We ran PBE0-1/3 on In2O3 (Pbcn) and found that its cell volume V (20 atoms) is 242.1 Å³.

We ran r2SCAN on In2AlPBi2 (I-4m2) and found that its unit cell volume is 380.9 Å³ and its number of atoms in the cell is 12.

When the gallium selenide Ga2Se5 (C2/m, no. 12) is calculated with HSE06+D3(BJ), the unit cell volume (Z = 2) is 327.5 Å³.

When Tl3Y3HfTe8 (R-3m) is calculated with r²SCAN+rVV10, the unit-cell volume (hexagonal axes) is 1584 Å³ and the number of atoms in the cell is 45.

We ran HSE06 on Cu4Rh3Sb(SO4)8 (C2/m, no. 12) and found that its cell volume V (96 atoms) is 1326 Å³.

We ran PBE on FeO2H (Pnnm) and found that its unit-cell volume is 64.40 Å³ and its number of formula units Z is 2.

We ran PBEsol on intermetallic TiMo2 (Fd-3m, no. 227) and found that its unit cell volume (24 atoms) is 395.2 Å³.

We ran r²SCAN+U+rVV10 on the sodium molybdenum oxide Na3MoO4 (Pmn2_1, no. 31) and found that its unit-cell volume (Z = 2) is 224.0 Å³ and its volume per atom is 14.00 Å³.

When Ga2TeSe (R3m, no. 160) is calculated with MACE-MPA-0+D3(BJ) (machine-learned potential), the unit-cell volume (hexagonal axes) is 323.5 Å³ and the number of atoms in the cell is 12.

When the magnesium mercury sulfide MgHgS2 (Pmn2_1, no. 31) is calculated with WC, the unit cell volume is 189.2 Å³ and the number of formula units Z is 2.

We ran EAM (force field) on intermetallic W3Mo2 (Fmmm, no. 69) and found that its unit cell volume is 315.9 Å³, its number of formula units Z is 4 and its volume per atom is 15.79 Å³.

When SrAu2F8 (I422) is calculated with r2SCAN, the cell volume V (Z = 2) is 363.9 Å³.

When Li3Pt2 (R-3m) is calculated with r2SCAN, the unit cell volume (hexagonal axes) is 215.2 Å³ and the number of atoms in the cell is 15.

We ran r²SCAN+U on CrTiCl3F3 (C2/c, no. 15) and found that its unit cell volume is 700.2 Å³ and its number of atoms in the cell is 32.

We ran HSE06 on intermetallic YFeIn5 (P4/mmm, no. 123) and found that its unit cell volume (7 atoms) is 162.9 Å³.

When the strontium silver iridium oxide Sr2AgIrO6 (P-1, no. 2) is calculated with r2SCAN, the cell volume is 274.6 Å³ and the number of atoms in the cell is 20.

When the hafnium vanadium lead carbide HfV3Pb2C2 (P3m1, no. 156) is calculated with PET-OMAD-S (machine-learned potential), the cell volume V is 117.8 Å³, the number of formula units Z is 1 and the volume per atom is 14.72 Å³.

We ran r2SCAN on W3B2 (I41/amd) and found that its conventional cell volume (20 atoms) is 229.6 Å³.

When intermetallic Sc3Rh3Ga8 (Immm, no. 71) is calculated with r2SCAN, the unit cell volume is 467.3 Å³ and the number of formula units Z is 2.

When the tantalum telluride Ta2Te3 (P2_1/m, no. 11) is calculated with r²SCAN+rVV10, the volume of the conventional unit cell is 262.6 Å³ and the number of atoms in the cell is 10.

When intermetallic Ti2NbAl5 (I4/mmm, no. 139) is calculated with r2SCAN, the unit cell volume (16 atoms) is 253.9 Å³ and the volume per atom is 15.87 Å³.

We ran PBEsol on intermetallic AuZn (R-3m, no. 166) and found that its volume of the conventional unit cell (hexagonal axes, Z = 3) is 93.62 Å³ and its volume per atom is 15.60 Å³.

We ran PBE+D3(BJ) on Mg2ClBr3 (P2/m, no. 10) and found that its unit cell volume is 305.0 Å³ and its number of atoms in the cell is 12.

We ran r2SCAN on the lithium tantalum oxide Li2Ta4O11 (R-3c, no. 167) and found that its unit cell volume (hexagonal axes, Z = 6) is 1225 Å³ and its volume per atom is 12.01 Å³.